rocksalt CsBr (space group Fm-3m); r2SCAN meta-GGA; conventional cell volume (Z = 4) 392.4 Å³
tetragonal Ta<sub>3</sub>S<sub>2</sub> (space group I4/mmm); r²SCAN+D4; volume of the unit cell (10 atoms) 175.9 Å³
cubic ordered Hf<sub>0.75</sub>Zr<sub>0.25</sub>C (space group Pm-3m); SevenNet-l3i5 (machine-learned potential); unit cell volume 101.8 Å³; number of atoms in the cell 8
orthorhombic Y<sub>2</sub>AlSi<sub>3</sub> (space group Imm2); DFT (PBEsol); cell volume (Z = 2) 231.2 Å³
triclinic Co(SO<sub>4</sub>)F (space group P-1); r²SCAN+U; unit cell volume (14 atoms) 168.0 Å³
orthorhombic SrLa<sub>3</sub>Mg<sub>4</sub> (space group Cmmm); PET-OMat-S (machine-learned potential); unit cell volume 518.8 Å³; number of atoms in the cell 16
Ga4P4Se3S13 (space group P1); HSE06+D3; volume of the conventional unit cell 545.5 Å³; number of formula units Z 1; volume per atom 22.73 Å³
monoclinic Rb<sub>2</sub>AuPO<sub>4</sub> (space group Cc); r2SCAN meta-GGA; unit cell volume (Z = 4) 660.5 Å³